First-principles data

1. FeCo<sub>3</sub> (P-1): DFT-r2SCAN bulk modulus K 201 GPa
2. Na3SF (Pnma): DFT-r2SCAN electron effective mass along [100] 0.35 m0, c-axis electron effective mass 0.35 m0, electron mass parallel to the b-axis 0.36 m0
3. ZnAl<sub>2</sub>Se<sub>4</sub> (zinc aluminum selenide) (R-3m): r2SCAN+rVV10 (remark: doubtful: it includes the strain energy of another functional's geometry) E<sub>form</sub> -0.88 eV per atom
4. Cs<sub>2</sub>RuO<sub>4</sub> (caesium ruthenate) (Pnma), (102) face: DFT-r2SCAN surface energy per unit area 0.22 J m-2
5. Mn<sub>3</sub>TeO<sub>6</sub> (manganese orthotellurate) (R-3): r2SCAN+U spacing between the uppermost valence band and the next one of like spin 0.01 eV
6. huntite CaMg<sub>3</sub>(CO<sub>3</sub>)<sub>4</sub>: r2SCAN, of the electrons alone, at long wavelengths Δn 0.167, RI 1.625 [observed: refractive index 1.615 (huntite, powder, at 589 nm, approximate, orientation unresolved, grains under 2 um, oil immersion)]
7. Ti<sub>5</sub>Si<sub>3</sub>/4H-SiC(000-1): r2SCAN with HSE06 band edges (remark: this method failed its lab check) n-type SBH 1.72 eV, p-type SBH 1.41 eV [observed: Ti5Si3 on SiC (α): Schottky barrier for electrons 0.9 eV (n-type, polycrystalline silicide contact)]
8. Ru<sub>2</sub>Si<sub>3</sub> (ruthenium sesquisilicide) (Pca2<sub>1</sub>): DFT-r2SCAN E<sub>form</sub> -0.60 eV per atom